Simulation summary

| Compound | Symmetry | Case | Theory | Remark | Formation energy for E_F in the middle of the band gap [eV] |
|---|---|---|---|---|---|
| BaMg5Bi4 | #164 | V_Ba, under the most favorable growth conditions for the defect | r2SCAN+rVV10 with HSE06 band edges | - | 0.66 |
| Cu2ZnGeTe3S | #8 | V_Te, 2a site, fractional coordinates 0.61, 0, 0.2, growth limit where the defect forms most readily | r2SCAN+rVV10 with HSE06 band edges | further charges may be stable | 1.65 |
| KAgO | I4/mmm | F on O's site, in the growth that favours it most | r2SCAN with HSE06 band edges | - | 2.28 |
| Na3NdSc2Te6 | #12 | V_Te, 8j site at (0.25, 0.18, 0.27), most favorable growth conditions for the defect | r2SCAN+rVV10 with HSE06 band edges | further charges may be stable | 0.59 |